Computed values

| formula | symmetry | method | formation enthalpy [eV/atom] | lab value |
|---|---|---|---|---|
| VCr3B2 | Fmm2 | r2SCAN meta-GGA | -0.32 | - |
| C15 lanthanum dialuminide | - | r2SCAN meta-GGA | -0.55 | formation enthalpy -36.1 kcal/mol (298 K) |
| Rb2SrCaAs2 | P-4m2 | r2SCAN+rVV10 | -0.99 | - |
| CrB-type YGe | Cmcm | r2SCAN meta-GGA | -1.00 | - |